Y3ScC2Se2 (space group P3m1), (11-20) surface, 3.7 Å film by hybrid DFT (HSE06) -> surface electron affinity 2.12 eV
monoclinic zirconium(IV) oxide (space group P2_1/c), lanthanum–carbon defect pair (La_{Zr}–C_{O}) by hybrid DFT (HSE06) -> transition level above valence band (+3/0) 3.00 eV, transition level below conduction band (+3/0) 2.21 eV, transition level above valence band (0/-1) 3.25 eV, transition level below conduction band (0/-1) 1.96 eV, transition level above valence band (-1/-3) 3.63 eV, transition level below conduction band (-1/-3) 1.57 eV
zinc blende boron monoarsenide, diffusion of interstitial cobalt, 1+ charge state, unpaired electrons: 2 by DFT (r2SCAN) (remark: this method missed its lab check) -> migration barrier (in all three dimensions) 1.92 eV
Ag6Zn3Al (space group P21/m) by DFT (r2SCAN) -> states at the Fermi level per eV per atom of its element (Ag 4d) 0.040, states at the Fermi level per eV per atom of its element (Zn 3d) 0.004, states at the Fermi level per eV per atom of its element (Al 3p) 0.36
triclinic Al11O15N (space group P1), carbon substituting for nitrogen by r2SCAN with HSE06 band edges -> transition level below conduction band (+3/+2) 5.88 eV, transition level above valence band (+2/+1) 1.40 eV, transition level below conduction band (+2/+1) 4.55 eV, transition level above valence band (+1/0) 1.61 eV, transition level below conduction band (+1/0) 4.34 eV
orthorhombic MoZnMgO4 (space group Imma) by r2SCAN+U -> electron mass (along b) 3.3 m_e, electron mass (along c) 4.9 m_e, electron mass (along a) 13 m_e
orthorhombic Hf3CAs (space group Cmcm) by DFT (r2SCAN) -> electrons per atom (filled shells, As 4p) 3.7, band centre from the Fermi level (filled shells, As 4p) -4.25 eV
trigonal HgMg5S4Te2 (space group P3m1) by DFT (r2SCAN) -> mean electron mass 0.24 m_e